DFT results

- MgHfBi (space group I4/mmm), Zr substituting for Hf, 1 in 10: DFT (LDA) average DOS within approximately ±0.4 eV of the Fermi level 0.451 states/eV per atom